ordered Sn2SiTe0.5SeS2.5 (space group P1, No. 1) by G0W0 with spin-orbit coupling -> computed band gap 2.3 eV
Y3ScGeBiSe2 (space group Pm) by r2SCAN meta-GGA -> computed band gap 0.0 eV
C24H18N6 (space group P-1, No. 2) by SCC-DFTB+LJ (tight binding) -> computed band gap 0.3 eV
La3As5O12 (space group I-43m) by HSE06 hybrid DFT -> computed band gap 4.1 eV